Computed values

Q: What does AMSET without the carriers' screening of phonons (r2SCAN's bands fitted to HSE06's, with spin-orbit coupling) give for InGeTe$_3$ (#162)?
A: The fraction of hole scattering due to polar phonons in the pure crystal at 600 K is 94 %, the p-type power factor anisotropy at 600 K (AMSET, best-axis peak over worst-axis value at the same doping) is 1.6, the p-type PF_max (AMSET, best axis, 600 K) is 22.0 μW/(cm K²), the AMSET electrical conductivity at 600 K for a hole concentration of 10¹⁹ cm⁻³ is 78 S/cm and the μ$_h$ (p = 10¹⁹ cm⁻³, 600 K, AMSET) is 49 cm²/(V s).

Task: estimate the r2SCAN meta-GGA result for ordered TiIn$_{0.2}$Ga$_{0.8}$ (#123).
Answer: optical absorption per unit volume of a small spherical particle in water between 400 and 700 nm 15 μm²/μm³ and optical absorption per unit volume of a small spherical particle in water between 700 and 1350 nm 6.2 μm²/μm³

Task: estimate the HSE06 hybrid DFT result for Sn2SeS3 (Pmn21).
Answer: theoretical E$_g$ (monolayer) 1.89 eV

Task: estimate the r2SCAN meta-GGA result for intermetallic CaPtGaAl$_2$ (#107).
Answer: E$_f$ -0.82 eV atom⁻¹

Task: estimate the DFT (PBEsol) result for ordered Hg$_{0.4}$Zn$_{0.6}$Te (11$\bar{2}$0) (#160) (4.4 Å film).
Answer: surface ionization energy 5.24 eV

Q: What does r2SCAN+U and HSE06 give for sodium manganese silicate (#7) (remark: signs depend on the cell's orientation)?
A: The e11 coefficient is -0.82 C/m2, the e12 coefficient is 0.38 C/m2, the e13 coefficient is 0.43 C/m2, the e15 coefficient is 0.02 C/m2, the e24 coefficient is 0.00 C/m2 and the e26 coefficient is 0.30 C/m2.

Task: estimate the r2SCAN meta-GGA result for ordered Sn$_{0.5}$Ge$_{0.5}$O$_2$ (#65).
Answer: compression modulus 230 GPa

Task: estimate the r2SCAN+U+rVV10 shifted to the HSE06 gap result for RbCuCrCl6 (C2).
Answer: static index of refraction (electronic only) 1.77, high-frequency relative permittivity 3.12, 589 nm refractive index 1.81, optical birefringence (λ → ∞) 0.117, birefringence (λ = 589 nm) 0.148 and Abbe number 19

Task: estimate the r2SCAN+U result for Na$_2$MoF$_6$ (sodium molybdenum fluoride) (#136).
Answer: energy above hull (E$_{hull}$) 0.0 meV atom⁻¹ and theoretical density 3.35 g cm⁻³

Task: estimate the DFT (PBEsol) result for BaCaPb4 (Pnma).
Answer: near-Fermi-level density of states (DOS, window half-width ≈ 0.4 eV) 0.517 states/eV per atom

Task: estimate the DFT-LDA result for intermetallic CrRh (#51) (at 4 GPa).
Answer: near-Fermi-level density of states (DOS, window half-width ≈ 0.2 eV) 1.004 states/eV per atom and Fermi velocity averaged over the Fermi surface 3.510 10⁵ m/s

Q: What does r2SCAN + spin-orbit coupling give for RaAg$_2$SnS$_4$ (radium silver tin sulfide) (#23)?
A: The spin splitting of the valence band is 1 meV and the spin-orbit-induced spin splitting in the conduction band is 0.00 meV.

Q: What does r2SCAN+rVV10 give for PbGaO$_2$Cl (#11)?
A: The Bader partial charge averaged over Pb sites is 1.36 e, the Bader partial charge averaged over Ga sites is 1.90 e, the Bader partial charge averaged over O sites is -1.29 e and the Bader partial charge averaged over Cl sites is -0.68 e.

Task: estimate the r2SCAN meta-GGA result for Ho$_2$Rh$_3$Ge$_5$ (holmium rhodium germanide) (#72).
Answer: ε$_1$ at 633 nm 4.2 and imaginary relative permittivity (2nk) at 633 nm 15

Task: estimate the DFT-LDA result for intermetallic Na$_6$PdSn$_2$ (#166).
Answer: volume 25.6 Å^3/atom

Q: What does DFT (PBEsol) give for ZnPbHg$_6$Se$_8$ (zinc lead mercury selenide) (#6)?
A: The lattice constant a is 7.093 Å, the cell length b is 8.704 Å, the c is 7.532 Å, the theoretical density is 7.527 g cm⁻³, the avg. NN distance r$_{NN}$ is 2.607 Å and the lattice angle β of the conventional cell is 90.38 degrees.

Q: What does r2SCAN meta-GGA give for Ba2HfIrO6 (Fm-3m)?
A: The Bader partial charge averaged over Ba sites is 1.58 e, the Bader partial charge averaged over Hf sites is 2.63 e, the Bader partial charge averaged over Ir sites is 1.78 e and the Bader partial charge averaged over O sites is -1.26 e.

Task: estimate the Boltzmann equation in PET-MAD, on a structure that the potential relaxed and DFT didn't, with Sn's mass set to 47.9 result for ScSnBO$_5$ (#9) (temperature: 300, grain: 20, mass of: Sn, mass: 47.9).
Answer: κ$_C$/(κ$_P$ + κ$_C$) at room temperature (MLIP-based phonon BTE, mass substitution on one element) 3.27 %, four-phonon scattering fraction for heat-carrying phonons at room temperature (BTE, MLIP, one element's mass changed) 2.8 %, phonon MFP at 50% κ$_L$ accumulation at room temperature from the MLIP-based BTE with the atomic mass of one element modified 48.4 nm, a-axis lattice thermal conductivity at room temperature (BTE, machine-learned potential, atomic mass of one element modified) 14.43 W m⁻¹ K⁻¹, BTE-calculated LTC along the b axis at room temperature using a machine-learned force field with one element assigned a different mass 12.14 W m⁻¹ K⁻¹ and lattice thermal conductivity along the c axis at room temperature (BTE, machine-learning potential) with the atomic mass of one element changed 13.65 W m⁻¹ K⁻¹

Q: What does r2SCAN+rVV10 with HSE06 band edges give for bcc W(100)/trigonal HfS$_2$(0001), fit 2 (remark: this method failed a lab check: a barrier's change between two metals on one substrate)?
A: The Schottky barrier to the conduction band is 0.243 eV and the Schottky barrier to the valence band is 1.60 eV.

Task: estimate the r2SCAN meta-GGA result for Co$_{21}$Ge$_2$B$_6$ (100) (#225) (top layer a half layer of Ge, then B).
Answer: directionally averaged tensile surface stress 1.1 N/m

Task: estimate the PET-OMat-S (machine-learned potential) result for Ba$_2$SrZnS$_4$ (barium strontium zinc sulfide) (#65).
Answer: softest optical mode frequency at q = 0 (negative if unstable) -133.0 1/cm

Task: estimate the optB88-vdW result for intermetallic WMo$_2$Pt (#40).
Answer: near-Fermi-level density of states (DOS, window half-width ≈ 0.2 eV) 0.906 states/eV per atom

Q: What does r2SCAN meta-GGA give for β-NbPd$_3$?
A: The compression modulus is 216 GPa.

Q: What does r2SCAN+rVV10 shifted to the HSE06 gap give for Li$_4$CuAt$_5$ (#160)?
A: The theoretical onset energy in excess of the band gap E$_g$ is 0.01 eV, the photon energy hν at the 10 per micron onset of direct absorption is 4.52 eV, the direct optical absorption coefficient α at λ = 589 nm is 0.00 per μm and the theoretical maximum power conversion efficiency of a 0.5 μm thick solar cell from direct absorption is 12.4 %.